DFT results

Compound, Space group, Theory, Result
ZnCu2SiTe4, "P1, #1", HSE06, unit cell volume (16 atoms) 431.7 Å³
Be2NaRb3F8, "P-3m1, #164", r2SCAN, unit cell volume 211.3 Å³; number of formula units Z 1; volume per atom 15.09 Å³
AlIn2TeSe2, "Cm, #8", rev-vdW-DF2, unit cell volume (24 atoms) 726.2 Å³
FeAsSe, "P21/c, #14", r2SCAN+rVV10+SOC, unit cell volume 186.4 Å³; number of atoms in the cell 12; volume per atom 15.53 Å³
Zn2CdMgP4, "P21, #4", r2SCAN, unit cell volume 302.9 Å³; number of atoms in the cell 16
GaTi3, "I4/mmm, #139", CHGNet 0.3.0 (machine-learned potential), unit cell volume (8 atoms) 131.0 Å³
La2AlGe, Amm2, HSE06, unit cell volume 224.4 Å³; number of formula units Z 2
MoNbN2, "Pmm2, #25", r2SCAN+rVV10, unit cell volume 42.12 Å³; number of atoms in the cell 4; volume per atom 10.53 Å³
TiMn2Ge, "Fm-3m, #225", r2SCAN, unit cell volume 224.2 Å³; number of atoms in the cell 16
K3FrCl4, "Cmmm, #65", PET-MAD-S 1.6 (machine-learned potential), unit cell volume (Z = 2) 562.4 Å³; volume per atom 35.15 Å³
BiInRb2Cl6, "R3, #146", HSE06, unit cell volume (hexagonal axes) 1091 Å³; number of formula units Z 3; volume per atom 36.36 Å³
Ga6PN5, "P31m, #157", PBE, unit cell volume (Z = 1) 156.3 Å³
Mg6S5Se, "P3m1, #156", PBEsol, unit cell volume 277.2 Å³; number of formula units Z 1; volume per atom 23.10 Å³
rhombohedral NbNaO3, "R3c, #161", LDA, unit cell volume (hexagonal axes) 345.1 Å³; number of formula units Z 6
Ag2BaSiSeS3, "Cm, #8", HSE06, unit cell volume 385.3 Å³; number of formula units Z 2
FeKO2, "R-3m, #166", r2SCAN, "unit cell volume (hexagonal axes, 12 atoms) 149.2 Å³"